Computed values

compound; symmetry; method; result
Sc6Se5; C2/m; DFT-r2SCAN; volume of the conventional unit cell (22 atoms) 469.6 Å³
Sm(OH)2Br; P21/m; r2SCAN+rVV10; "volume of the conventional unit cell 154.0 Å³; number of formula units Z 2"